Q: What does r2SCAN, against HSE06's band edges give for Na on Sc's site in Ba5Sc6O14 (space group Cmc21)?
A: The defect's donor level, below the conduction-band bottom is 3.90 eV, the defect's acceptor level, above the valence-band top is 1.98 eV and the defect's deepest level, from the nearer band edge is 1.98 eV.

Task: estimate the r2SCAN+rVV10 result for BeTe4Zn3 (space group P-43m).
Answer: magnetic moment 0.00 μB per atom

Q: What does DFT (LDA) give for AuSi2Y2Zn (space group P-6m2)?
A: The density of states within about 0.2 eV of the Fermi level is 0.624 states/eV per atom.

Task: estimate the HSE06+D3 result for Ag2ZnGeTe4 (space group I-4).
Answer: computed least direct gap 1.05 eV, density 6.17 g/cm³ and energy above competing phases 20 meV/atom

Task: estimate the DFT-r2SCAN result for C14 Fe2Hf.
Answer: volume 14.5 Å³ per atom

Task: estimate the DFT-r2SCAN result for Pd3Te2 (space group R32).
Answer: elastic constant (C11) 138 GPa, elastic constant (C12) 84.2 GPa, elastic constant (C13) 51.7 GPa, elastic constant (C33) 132 GPa, elastic constant (C44) 36.1 GPa and elastic constant (C14) 7.5 GPa

Q: What does DFT-r2SCAN give for F12Mg3NbRb2 (space group R-3m)?
A: The site moments (Nb) is 0.48 μB.

Q: What does r2SCAN+U give for a (01-12)-oriented InMoO4 surface (space group P-3m1) (2 O termination above O, from the bulk band edges)?
A: The surface electron affinity is 3.49 eV.